* Al₈La₃Sr in P3m1, #156: DFT (r2SCAN) volume of the conventional unit cell 272.8 Å³, number of atoms in the cell 12
* MnCrHf₂ in Fm3̄m, #225: DFT (r2SCAN) volume of the conventional unit cell 267.1 Å³, number of formula units Z 4
* AlRbAs₂S₅ in P1, #1: DFT (r2SCAN) volume of the conventional unit cell (Z = 1) 241.5 Å³
* SnAgAuBaGe in C2, #5: HISS+SOC volume of the conventional unit cell 244.9 Å³, number of atoms in the cell 10
* BaSr4Al5Sn in P-6m2: DFT (r2SCAN) volume of the conventional unit cell (Z = 1) 328.0 Å³
* MoPtPdCu in F-43m: DFT (PBEsol) volume of the conventional unit cell 229.1 Å³, number of formula units Z 4
* Al₂Ru₂LaB in P4/mmm, #123: DFT (PBEsol) volume of the conventional unit cell (Z = 1) 98.51 Å³
* C₁₂H₁₀Se₂ in P2₁/c, #14: HSE06+D3 volume of the conventional unit cell 576.3 Å³, number of formula units Z 2, volume per atom 12.01 Å³
* Fe2P-type Pt₂Ge: revTPSS volume of the conventional unit cell (Z = 3) 135.9 Å³
* YBa₅O₆ in C2/m, #12: r²SCAN+rVV10 volume of the conventional unit cell (24 atoms) 463.2 Å³
* SnIr₄Y₅ in P4/mmm, #123: DFT (r2SCAN) volume of the conventional unit cell (Z = 1) 213.2 Å³
* GaMnO₃ in Pnma, #62: DFT (r2SCAN) volume of the conventional unit cell 208.0 Å³, number of formula units Z 4
* ordered In₀.₅Al₀.₅As₀.₅Sb₀.₅ in Pm, #6: SevenNet-0 (machine-learned potential) volume of the conventional unit cell 237.6 Å³, number of atoms in the cell 8, volume per atom 29.70 Å³
* C13H13N5S in P-1: r²SCAN+rVV10 volume of the conventional unit cell (Z = 2) 638.7 Å³
* GeSc₂Se₂Te₂ in I4̄m2, #119: DFT (PBEsol) volume of the conventional unit cell 358.3 Å³, number of atoms in the cell 14
* AgAu3TeSe in Cm: r²SCAN+D3(BJ) volume of the conventional unit cell (Z = 2) 304.3 Å³
* Co3Rh3Pt2 in Pmm2: MACE-MPA-0 (machine-learned potential) volume of the conventional unit cell (Z = 1) 108.8 Å³, volume per atom 13.60 Å³
* AuAgPb4 in P4/mmm: DFT (r2SCAN) volume of the conventional unit cell (Z = 1) 169.5 Å³
* LuLiTe₂ in P3̄m1, #164: r²SCAN+rVV10 volume of the conventional unit cell (4 atoms) 108.7 Å³, volume per atom 27.18 Å³
* PdRhHf₄ in P4/mmm, #123: DFT (r2SCAN) volume of the conventional unit cell (Z = 1) 113.7 Å³, volume per atom 18.95 Å³
* Co₆Nb₄Ta₃ in R3̄m, #166: DFT (r2SCAN) volume of the conventional unit cell (hexagonal axes, Z = 3) 556.1 Å³, volume per atom 14.26 Å³
* MgHgCdO₃ in Cc, #9: DFT (PBEsol) volume of the conventional unit cell 360.4 Å³, number of atoms in the cell 24
* ordered Al₀.₂₅Ga₀.₇₅P in P3m1, #156: GFN1-xTB (tight binding) volume of the conventional unit cell 177.8 Å³, number of atoms in the cell 8, volume per atom 22.23 Å³
* TiAl₂PbO₆ in C2/c, #15: DFT (PBEsol) volume of the conventional unit cell 534.8 Å³, number of atoms in the cell 40
* MgSnSb2 in I-42d: r²SCAN+rVV10 volume of the conventional unit cell 549.0 Å³, number of formula units Z 4
* Cu₅Ag₂ in I4/mmm, #139: hybrid DFT (HSE06) volume of the conventional unit cell (14 atoms) 191.6 Å³
* wurtzite CdSe in P63mc: DFT-LDA volume of the conventional unit cell (4 atoms) 108.5 Å³, volume per atom 27.12 Å³
* Ni₂ScSi₃ in I4/mmm, #139: DFT (r2SCAN) volume of the conventional unit cell 336.7 Å³, number of atoms in the cell 24
* defect chalcopyrite CdGa2S4 in I-4: DFT (PBEsol) volume of the conventional unit cell 309.9 Å³, number of atoms in the cell 14
* InAu₄Ca in Cmmm, #65: DFT (r2SCAN) volume of the conventional unit cell (Z = 2) 238.7 Å³, volume per atom 19.89 Å³
* Sr₃NaF₆ in R3̄m, #166: rev-vdW-DF2 volume of the conventional unit cell (hexagonal axes, 30 atoms) 568.5 Å³, volume per atom 18.95 Å³
* InPd₅Lu₄ in P4/mmm, #123: DFT (PBEsol) volume of the conventional unit cell (Z = 1) 190.4 Å³, volume per atom 19.04 Å³